compound, space group, method, cell volume (8 atoms) [Å³]
2H-CuYO2, "P63/mmc, No. 194", r²SCAN+rVV10, 121.4